compound & symmetry & system & method & result \\
\hline
Cu$_{6}$Zn$_{3}$Sn$_{3}$Se$_{4}$S$_{8}$(010) surface & #8 & - & r2SCAN meta-GGA & γ$_{surf}$ 0.49 J/m^2 \\
SmO$_{2}$ & #12 & - & DFT (PBEsol) & theoretical electronic band gap 0.00 eV \\
Sr$_{3}$Al$_{2}$P$_{4}$ & #15 & calculated at 600 K & r2SCAN meta-GGA & a-axis κ$_{ph}$ within one 100 nm crystallite 1.0 W m⁻¹ K⁻¹; intragranular κ$_{lat}$ along the b axis (grain size 100 nm) 1.1 W m⁻¹ K⁻¹; intragrain lattice thermal conductivity along c for a grain size of 100 nm 0.94 W m⁻¹ K⁻¹ \\
CaPtGa$_{3}$ & #63 & - & r2SCAN meta-GGA & unscreened intraband plasma energy 4.32 eV; lowest unscreened intraband plasma energy over electric-field directions 3.88 eV; energy of the lowest-lying plasmon 13.31 eV; LSPR quality factor −ε′/ε″ (λ = 633 nm) 0.11; absorptance averaged over the solar spectrum in the opaque limit 40 %; fraction of daylight transmitted by a 10-nm-thick film 23 % \\